Calculated properties

Q: What does PBE+D3(BJ) give for SnO (space group Pmn21)?
A: The cell volume is 74.16 Å³ and the number of atoms in the cell is 4.

Q: What does rev-vdW-DF2 give for orthorhombic Cr₇C₃?
A: The cell volume (Z = 4) is 370.4 Å³.

Task: estimate the PET-MAD-S 1.6 (machine-learned potential) result for T-La2CuO4 (space group I4/mmm).
Answer: cell volume (Z = 2) 186.6 Å³ and volume per atom 13.33 Å³

Q: What does EAM (force field) give for Co2Pt2Cu (space group Imm2)?
A: The cell volume is 126.1 Å³ and the number of atoms in the cell is 10.

Q: What does r2SCAN give for MnFe₃Al₈ (space group P4/mmm, no. 123)?
A: The cell volume (Z = 1) is 153.8 Å³.

Task: estimate the r2SCAN result for Ca₂LuRuO₆ (space group Pna2₁, no. 33).
Answer: cell volume 498.4 Å³ and number of atoms in the cell 40

Q: What does r2SCAN+rVV10 give for Li2MgZnSb2 (space group P-4m2)?
A: The cell volume (6 atoms) is 135.4 Å³.

Task: estimate the r2SCAN+U+rVV10 result for Tl2InVBr6 (space group P-1).
Answer: cell volume 319.8 Å³, number of atoms in the cell 10 and volume per atom 31.98 Å³

Task: estimate the r2SCAN result for K2MgSiTe4 (space group I-42m).
Answer: cell volume 533.6 Å³ and number of formula units Z 2

Q: What does r2SCAN give for CaMgAu (space group Pnma)?
A: The cell volume is 282.1 Å³, the number of formula units Z is 4 and the volume per atom is 23.51 Å³.

Task: estimate the r2SCAN result for Ti2InC (space group P63/mmc).
Answer: cell volume (8 atoms) 120.1 Å³

Q: What does HSE06 give for Cd6SnO8 (space group Fm-3m)?
A: The cell volume is 830.7 Å³ and the number of formula units Z is 4.

Task: estimate the r2SCAN+rVV10 result for Cu₂MnGeTe₄ (space group I-42m, no. 121).
Answer: cell volume (Z = 2) 438.7 Å³

Task: estimate the MACE-MPA-0+D3(BJ) (machine-learned potential) result for thortveitite-type Sc₂Si₂O₇.
Answer: cell volume 256.5 Å³, number of atoms in the cell 22 and volume per atom 11.66 Å³

Task: estimate the HSE06 result for Zr₅Mo₂ (space group I4/mmm, no. 139).
Answer: cell volume 290.9 Å³ and number of formula units Z 2

Task: estimate the PBEsol result for NbW₅Mo₂ (space group P4/mmm, no. 123).
Answer: cell volume (Z = 2) 252.4 Å³

Task: estimate the PBEsol result for SrSnOSe₂ (space group P2₁2₁2₁, no. 19).
Answer: cell volume (20 atoms) 517.8 Å³

Task: estimate the r2SCAN result for Li₃Pd₂Pt (space group P-3m1, no. 164).
Answer: cell volume 76.86 Å³ and number of atoms in the cell 6

Task: estimate the r2SCAN result for Ca₂Pd₂In (space group Immm, no. 71).
Answer: cell volume 229.6 Å³, number of formula units Z 2 and volume per atom 22.96 Å³

Q: What does PBEsol give for PbS₂ (space group I4/mcm, no. 140)?
A: The cell volume is 274.4 Å³, the number of atoms in the cell is 12 and the volume per atom is 22.87 Å³.

Q: What does optB88-vdW give for galena (PbS)?
A: The cell volume (Z = 4) is 214.4 Å³ and the volume per atom is 26.80 Å³.

Q: What does r2SCAN give for LiMg6InS8 (space group Fm-3m)?
A: The cell volume is 1143 Å³, the number of atoms in the cell is 64 and the volume per atom is 17.86 Å³.

Q: What does PET-OMat-S (machine-learned potential) give for TiMoRu₂ (space group P4/mmm, no. 123)?
A: The cell volume (4 atoms) is 58.89 Å³.

Q: What does PET-MAD-S 1.6 (machine-learned potential) give for HfZrNb₂N₄ (space group I-4m2, no. 119)?
A: The cell volume (16 atoms) is 181.7 Å³.